{"compound": "RuCo2Ni3Al6", "space_group": "P2/m", "method": "DFT-r2SCAN", "remark": "another spin order may be lower", "total magnetic moment per formula unit [μB]": 1.06}
{"compound": "rhombohedral Cu3MgFe2O8", "space_group": "R-3m, #166", "method": "r2SCAN+U", "total magnetic moment per formula unit [Bohr magnetons]": 5.00}
{"compound": "orthorhombic Ba2CaSb2", "space_group": "Pnma, #62", "method": "r2SCAN+rVV10", "total magnetic moment per formula unit [Bohr magnetons]": 0.00}
{"compound": "LaTcSi", "space_group": "P4/nmm", "method": "DFT-r2SCAN", "total magnetic moment per formula unit [Bohr magnetons]": 0.00}